Calculated properties

When triclinic C4N5Se3 in P-1 is calculated with PET-OMat-S (machine-learned potential) (remark: doubtful: it includes the strain energy of another functional's geometry), the E_form is 0.46 eV per atom. We ran vdW-DF-C09 on zircon-type ScVO4 in I41/amd (remark: doubtful: it includes the strain energy of another functional's geometry) and found that its E_form is -3.27 eV per atom. When tetragonal Ba3GeSe5 in I4/mcm is calculated with LDA (remark: doubtful: it includes the strain energy of another functional's geometry), the E_form is -1.47 eV per atom. We ran r2SCAN+rVV10 on monoclinic Yb2Cl3 in C2/m and found that its E_form is -2.31 eV per atom. We ran PBEsol on cubic ZrRhBi in F-43m and found that its E_form is -0.75 eV per atom. We ran r²SCAN on monoclinic MgPd4Sb in C2/m and found that its E_form is -0.48 eV per atom. We ran r2SCAN+rVV10 on tetragonal ordered Ta0.5Nb0.5C in I4_1/amd (remark: doubtful: it includes the strain energy of another functional's geometry) and found that its E_form is -0.72 eV per atom. We ran HSE06 on trigonal Ta2WPtSe8 in P3m1 (remark: doubtful: it includes the strain energy of another functional's geometry) and found that its E_form is -0.59 eV per atom. When 3C-GaP is calculated with r²SCAN, the E_form is -0.53 eV per atom. In experiments on it, the formation enthalpy is -0.529 eV/atom (cubic). We ran r2SCAN+rVV10 on trigonal K2BaBi3O9 in P-3m1 and found that its E_form is -1.60 eV per atom. When tetragonal Pb3Sn2Se5 in I4/mmm is calculated with MS2, the E_form is -0.48 eV per atom. When monoclinic ordered GaSe0.25S0.75 in C2/m (C2/m-type order, 50% pairs of dissimilar atoms) is calculated with MACE-MPA-0+D3(BJ) (machine-learned potential), the E_form is -0.69 eV per atom. We ran MACE-MPA-0 (machine-learned potential) on HfNbMn3Ge4 in Fmm2 and found that its E_form is -0.29 eV per atom. When tetragonal TaTcIrAl in P4_2/mmc is calculated with r²SCAN, the E_form is -0.77 eV per atom. When monoclinic PbTaNbO6 in Cm is calculated with LDA, the E_form is -2.79 eV per atom. When orthorhombic Lu2CrTh3O12 in Cmme is calculated with r²SCAN, the E_form is -3.57 eV per atom. When orthorhombic Rh6Zn5As in Immm is calculated with r²SCAN, the E_form is -0.51 eV per atom. When LaGdUO6 in C2/m is calculated with r²SCAN, the E_form is -3.66 eV per atom. We ran r²SCAN on orthorhombic NbWGe2Si2 in Cmmm and found that its E_form is -0.20 eV per atom. We ran r2SCAN+rVV10 on triclinic C23H27N3O3S in P1 and found that its E_form is -0.16 eV per atom. When monoclinic ordered In0.8Al0.2N in Cm is calculated with r²SCAN, the E_form is -0.37 eV per atom. When monoclinic CsK3Zn2Se4 in Cm is calculated with BLYP (remark: doubtful: it includes the strain energy of another functional's geometry), the E_form is -1.09 eV per atom. We ran r2SCAN+rVV10 on orthorhombic RbP7 in Pbcm and found that its E_form is -0.24 eV per atom. We ran SCAN+rVV10 on hexagonal HfFeSb in P6_3mc (remark: doubtful) and found that its E_form is -0.37 eV per atom. When rhombohedral Sc3Hf4N8 in R-3m is calculated with r²SCAN, the E_form is -1.97 eV per atom. We ran PBEsol+D3 on In2Al5As5Sb2 in R3m (remark: doubtful: it includes the strain energy of another functional's geometry) and found that its E_form is -0.27 eV per atom. When Y6GaAs2 in P-62m is calculated with r2SCAN+rVV10, the E_form is -0.93 eV per atom. When monoclinic AlIn2BNP3 in Cm is calculated with r²SCAN, the E_form is -0.24 eV per atom. We ran r²SCAN on Sc3Ni4Ga2 in C2/m and found that its E_form is -0.56 eV per atom. When monoclinic NiPd2O2(SeO4) in C2/c is calculated with r2SCAN+U, the E_form is -0.74 eV per atom. We ran r²SCAN on tetragonal Hf4AlSn in I422 and found that its E_form is -0.35 eV per atom. When B2NAs in P3m1 is calculated with PET-OMat-S (machine-learned potential) (remark: doubtful: it includes the strain energy of another functional's geometry), the E_form is 0.32 eV per atom.